Formula; Space group; System; Functional; Remark; Result
ThRu4P12; Im-3; holes; HSE06 + SOC; -; "thermoelectric power (TEP) at 600 K with doping of 1e+18 per cubic centimetre 182 uV/K; thermoelectric power (TEP) at 600 K with doping of 1e+19 per cubic centimetre 199 uV/K; thermoelectric power (TEP) at 600 K with doping of 1e+20 per cubic centimetre 70 uV/K"
Rb₂NaAmF₆; I4/m, #87; -; r2SCAN; -; Am magnetic moment 5.35 Bohr magnetons
Sc₄VMo₇B₈C₄; Amm2, #38; -; r2SCAN; -; V/N 10.9 Å³ per atom
orthorhombic antiperovskite Ba₃GeO(010) covered by tetragonal CoPt(001); -; -; r2SCAN+rVV10; this method failed a lab check: work of separation; work of separation per unit area 1.39 J/m2